DFT results

Ga₂AlAs₂P in #156; r2SCAN meta-GGA; elastic stiffness constant C13 32.76 GPa; elastic stiffness constant C33 176.6 GPa; elastic stiffness constant C44 39.72 GPa; isotropic Poisson ratio (VRH) 0.243; empirically estimated Vickers hardness 7.395 GPa; polycrystalline longitudinal sound velocity 5.742 km s⁻¹
titanium trichloride in #15; r²SCAN+U+rVV10; average on-site harmonic force constant for titanium 185 N/m; average on-site harmonic force constant for chlorine 90 N/m